First-principles data

Compound & Space group & Functional & Hydrostatic piezoelectric charge coefficient [pC/N] & Maximum shear-mode piezoelectric charge coefficient [pC/N] & max. thickness-shear k² [%] \\
\hline
hexagonal BaGeSi3O9 & P-6c2 & r²SCAN & 0.0 & 0.8 & 0.1 \\